Computed values

As4Si3 (P-43m), temperature: 300 K / DFT (r2SCAN) / median MFP of heat-carrying phonons: 98 nm / median phonon group velocity (heat-carrying modes): 2.5 km s⁻¹ / median τ of heat-carrying phonons: 34 ps
Ca2Cu4Ga2La (C2/m) / PET-OMat-S (machine-learned potential) / lowest Γ-point phonon frequency excluding acoustic modes (imaginary reported as negative): 54.75 cm^-1
Bi2S2Te (R3m) / DFT (r2SCAN) / r2SCAN-calculated ε_inf: 14.99
FePd12V3 (P4/mmm) / r2SCAN + SOC / magnetocrystalline anisotropy constant: 0.49 MJ/m³ / magneto-crystalline anisotropy energy E_MCA: 0.18 meV per magnetic atom / anisotropy field: 4.1 T / magnetic hardness parameter κ: 2.61 / theoretical maximum energy product: 18 kJ/m³ / spin-only magnetisation: 0.30 T
cadmium germanium nitride (I-42d), germanium self-interstitial / hybrid DFT (HSE06) (remark: further charges may be stable) / transition level ε(4+/2+) measured from the VBM: 0.95 eV / transition level ε(4+/2+) measured down from the CBM: 1.08 eV / transition level ε(2+/+) measured from the VBM: 1.96 eV / transition level ε(2+/+) measured down from the CBM: 0.06 eV / transition level ε(+/0) measured from the VBM: 2.01 eV / transition level ε(+/0) measured down from the CBM: 0.02 eV
Ba2CoH6Li (P-3m1) / DFT (r2SCAN) / in-plane electron effective mass m*_ab: 3.1 m_0 / electron effective mass along the c axis: 0.43 m_0
Br6Na2ScTl (R3) / r2SCAN+rVV10 shifted to the HSE06 gap / ordinary refractive index at 589 nm: 1.95 / index of refraction for c-polarized light (589 nm): 1.94
Ga7Se93 glass / r2SCAN+rVV10 (remark: a learned potential made the glass) / mass density (ρ): 4.28 g cm⁻³
Pt2SSe (P-4m2), -2% uniaxial strain along [110] / DFT (r2SCAN) / lowest Γ-point phonon frequency excluding acoustic modes (imaginary reported as negative): 98.15 cm^-1
AgLiO4S (I-4) / DFT-PBEsol / lowest Γ-point phonon frequency excluding acoustic modes (imaginary reported as negative): 84.60 cm^-1 / ε_∞ (isotropic average): 2.682 / n_∞ (orientational average): 1.638 / Δn (n_e − n_o): 0.018
SSnTe (Pmna) / hybrid DFT (HSE06) (remark: doubtful: it includes the strain energy of another functional's geometry) / formation energy: -0.21 eV atom⁻¹
GaMg32Pt16Sn15 (Fmm2) / DFT (r2SCAN) / magnetization M: 0.00 μB per atom
Co2Na7O6 (Cc) / r2SCAN+U / Weiss temperature θ_W: -32 K
BiAuS2 (P3m1) / HSE06 with spin-orbit coupling / HSE06 lowest direct band gap minus fundamental band gap, both including spin–orbit coupling: 0.28 eV / valley splitting Δ_v of the valence band edge at the HSE06 level: 196 meV / Rashba character of the spin texture around the conduction band minimum in HSE06: 100 %
AlCo3O6 (C2/m) / r2SCAN+U / minimum Co–O interatomic distance: 1.80 Å / minimum Al–O interatomic distance: 1.85 Å
Y5Ge2O12 (C2/m) / DFT-PBEsol / formation energy: -3.01 eV atom⁻¹